formula & space group & case & method & remark & result \\
\hline
SrMg₂As₂(0001) [P3̄m1] covered by MgTe(101̄0) [P6₃mc] & - & - & r²SCAN+rVV10 & - & work of separation 0.818 J/m²; shortest distance across 2.66 Å; interface dipole 1.16 eV \\
monoclinic hafnium(IV) oxide & P2₁/c & interstitial titanium & r²SCAN with HSE06 band edges & - & unpaired electrons (charge +4) 0.00; unpaired electrons (charge +3) 1; unpaired electrons (charge +1) 1; unpaired electrons (charge -1) 1; unpaired electrons (charge -2) 0.00 \\
AlIn₄N₂As₃ & Cm & - & MACE-MPA-0 (machine-learned potential) & doubtful & volume 22.5 Å³ per atom \\
gadolinium ruthenium germanide Gd₂Ru₃Ge₅ & Ibam & - & DFT-r2SCAN & metallic, and in good metals electrons carry most of the heat & bulk over shear modulus 1.94; longitudinal sound speed 5.19 km/s; transverse sound speed 2.87 km/s; mean sound speed 3.20 km/s; Debye temperature 365 K; minimum lattice thermal conductivity 0.90 W/(m K) \\